Computed values

GGA-PBEsol predicts that NiSi (P4/mmm) has a unit cell volume of 21.98 Å³ and a number of formula units Z of 1. PET-MAD-S 1.6 (machine-learned potential) gives orthorhombic WCa₂SrN₄ (Pmn2₁) a unit cell volume (Z = 2) of 280.3 Å³. r2SCAN+U predicts that monoclinic Tl₂Ca₁₁Co₃Se₁₆O₄₈ (C2) has a unit cell volume of 2680 Å³, a number of formula units Z of 2 and a volume per atom of 16.75 Å³. HSE06 predicts that tetragonal MnLa₂O₄ (I4/mmm) has a unit cell volume of 201.5 Å³, a number of atoms in the cell of 14 and a volume per atom of 14.39 Å³. r²SCAN gives monoclinic SnPdCu₄ (C2) a unit cell volume (Z = 2) of 164.2 Å³ and a volume per atom of 13.68 Å³. MACE-MPA-0 (machine-learned potential) predicts that orthorhombic Zr₂HfSiO₈ (Amm2) has a unit cell volume of 268.1 Å³, a number of atoms in the cell of 24 and a volume per atom of 11.17 Å³. PET-OMat-S (machine-learned potential) predicts that trigonal Cd₂RbCsP₂ (P3̄m1) has a unit cell volume of 194.7 Å³ and a number of formula units Z of 1. r2SCAN+rVV10 predicts that tetragonal PdK₂H₄ (I4/mmm) has a unit cell volume (14 atoms) of 251.9 Å³ and a volume per atom of 17.99 Å³. r²SCAN predicts that monoclinic Ru₃Ca₂O₈ (C2/m) has a unit cell volume (Z = 2) of 332.5 Å³ and a volume per atom of 12.79 Å³. r²SCAN predicts that Cu2ZnGeTe4 (I-42m) has a unit cell volume of 435.2 Å³ and a number of atoms in the cell of 16. GGA-PBE gives orthorhombic InBaCsTe₃ (Cmcm) a unit cell volume of 1140 Å³ and a number of atoms in the cell of 24. LDA gives orthorhombic AlMo₃ (Immm) a unit cell volume (8 atoms) of 118.4 Å³ and a volume per atom of 14.80 Å³.